DFT results

At the hybrid DFT (HSE06) level, a Zr dopant on an Al site in amorphous Al50N50 (at.%) (averaged over sites) (remark: this method missed its lab check in oxides; a learned potential made the glass) shows a vertical defect level above E_v, charge state 0 to +1 of 1.93 eV and a vertical trap depth below the conduction band edge for q = 0 → +1 of 1.63 eV. According to hybrid DFT (HSE06), Cu at an interstitial site in amorphous La20Al20O60 (at.%) (averaged over sites) (remark: this method missed its lab check; a learned potential made the glass) has a vertical defect level above E_v, charge state +3 to +2 of 1.74 eV, a vertical trap depth below the conduction band edge for q = +3 → +2 of 3.53 eV, a vertical defect level above E_v, charge state +2 to +1 of 3.49 eV, a vertical trap depth below the conduction band edge for q = +2 → +1 of 1.78 eV, a vertical defect level above E_v, charge state +1 to +2 of 0.08 eV and a vertical trap depth below the conduction band edge for q = +1 → +2 of 5.20 eV. At the hybrid DFT (HSE06) level, Lu on Hf's site in amorphous HfAl2O5 (mean over sites) (remark: this method missed its lab check; a learned potential made the glass) shows a vertical defect level above E_v, charge state 0 to -1 of 2.63 eV and a vertical trap depth below the conduction band edge for q = 0 → -1 of 3.05 eV. According to hybrid DFT (HSE06), a C dopant on an O site in amorphous Zr18.18Al18.18O63.64 (at.%) (averaged over sites) (remark: this method missed its lab check; a learned potential made the glass) has a vertical defect level above E_v, charge state -2 to -1 of 2.34 eV and a vertical trap depth below the conduction band edge for q = -2 → -1 of 2.93 eV. At the hybrid DFT (HSE06) level, O on N's site in amorphous Al3O3N (mean over sites) (remark: this method missed its lab check in oxides; a learned potential made the glass; only 3 of 6 sites gave a value) shows a vertical defect level above E_v, charge state 0 to +1 of 2.26 eV and a vertical trap depth below the conduction band edge for q = 0 → +1 of 2.19 eV. According to hybrid DFT (HSE06), a Sb dopant on a Zr site in amorphous Zr33.33O66.67 (at.%) (averaged over sites) (remark: this method missed its lab check; a learned potential made the glass) has a vertical defect level above E_v, charge state 0 to +1 of 1.96 eV, a vertical trap depth below the conduction band edge for q = 0 → +1 of 3.25 eV, a vertical defect level above E_v, charge state 0 to -1 of 4.06 eV, a vertical trap depth below the conduction band edge for q = 0 → -1 of 1.15 eV, a vertical defect level above E_v, charge state -1 to 0 of 1.11 eV and a vertical trap depth below the conduction band edge for q = -1 → 0 of 4.10 eV. At the hybrid DFT (HSE06) level, Ce on In's site in amorphous InGaZnO4 (mean over sites) (remark: this method missed its lab check; a learned potential made the glass; often inside a band) shows a vertical defect level above E_v, charge state +1 to 0 of 3.28 eV and a vertical trap depth below the conduction band edge for q = +1 → 0 of -0.64 eV. At the hybrid DFT (HSE06) level, H at an interstitial site in amorphous Hf33.33O66.67 (at.%) (averaged over sites) (remark: this method missed its lab check; a learned potential made the glass) shows a vertical defect level above E_v, charge state -1 to 0 of 0.24 eV and a vertical trap depth below the conduction band edge for q = -1 → 0 of 5.39 eV. At the hybrid DFT (HSE06) level, a N dopant on an O site in amorphous W25O75 (at.%) (averaged over sites) (remark: this method missed its lab check; a learned potential made the glass) shows a vertical defect level above E_v, charge state 0 to +1 of 0.14 eV, a vertical trap depth below the conduction band edge for q = 0 → +1 of 3.62 eV, a vertical defect level above E_v, charge state 0 to -1 of 3.39 eV, a vertical trap depth below the conduction band edge for q = 0 → -1 of 0.37 eV, a vertical defect level above E_v, charge state -1 to 0 of 0.48 eV and a vertical trap depth below the conduction band edge for q = -1 → 0 of 3.29 eV. According to hybrid DFT (HSE06), a vacancy on the Y site in amorphous Y40O60 (at.%) (averaged over sites) (remark: this method missed its lab check; a learned potential made the glass) has a vertical defect level above E_v, charge state -2 to -3 of 3.41 eV, a vertical trap depth below the conduction band edge for q = -2 → -3 of 1.75 eV, a vertical defect level above E_v, charge state -3 to -2 of 0.34 eV and a vertical trap depth below the conduction band edge for q = -3 → -2 of 4.83 eV. According to hybrid DFT (HSE06), W on Te's site in amorphous TeO2 (mean over sites) (remark: this method missed its lab check; a learned potential made the glass; only 3 of 6 sites gave a value) has a vertical defect level above E_v, charge state +2 to +1 of 3.68 eV and a vertical trap depth below the conduction band edge for q = +2 → +1 of 0.24 eV. According to hybrid DFT (HSE06), a Pt dopant on a Si site in amorphous Si33.33O66.67 (at.%) (averaged over sites) (remark: this method missed its lab check; a learned potential made the glass; HSE06 spreads holes too much in silica) has a vertical defect level above E_v, charge state +1 to 0 of 2.12 eV, a vertical trap depth below the conduction band edge for q = +1 → 0 of 5.38 eV, a vertical defect level above E_v, charge state 0 to +1 of 0.20 eV, a vertical trap depth below the conduction band edge for q = 0 → +1 of 7.29 eV, a vertical defect level above E_v, charge state 0 to -1 of 4.71 eV and a vertical trap depth below the conduction band edge for q = 0 → -1 of 2.78 eV.